Simulation summary

We ran PBE on tetragonal Sr3HfTi2O9 (space group P4/mmm) and found that its conventional cell volume (15 atoms) is 195.2 Å³ and its volume per atom is 13.01 Å³.

When orthorhombic ordered Ge1.5Si1.5N4 (space group Imm2) is calculated with PET-OMAD-S (machine-learned potential), the unit cell volume (28 atoms) is 254.9 Å³.

We ran PBEsol on orthorhombic PdAuIn2 (space group Immm) and found that its cell volume (Z = 2) is 146.3 Å³ and its volume per atom is 18.29 Å³.

We ran SevenNet-0 (machine-learned potential) on HfVO4 (space group I41md) and found that its volume of the unit cell is 279.2 Å³ and its number of atoms in the cell is 24.

We ran PBE on Ba3Hg2As4 (space group C2/m) and found that its unit cell volume (18 atoms) is 548.5 Å³ and its volume per atom is 30.47 Å³.

We ran rev-vdW-DF2 on trigonal ordered W0.5Mo0.5Se1.5Te0.5 (space group P3m1) and found that its cell volume is 130.0 Å³, its number of atoms in the cell is 6 and its volume per atom is 21.67 Å³.

We ran PBE on tetragonal ordered MgS0.5Te0.5 (space group P-4m2) and found that its conventional cell volume (4 atoms) is 112.9 Å³.

We ran PBEsol on orthorhombic TaVO5 (space group Pmm2) and found that its conventional cell volume is 180.7 Å³ and its number of atoms in the cell is 14.